Task: estimate the MS-B86bl result for Bi$_2$CuF$_8$ (C2/m, No. 12) (remark: another spin order may be lower).
Answer: magnetic moment per formula unit 1.00 μB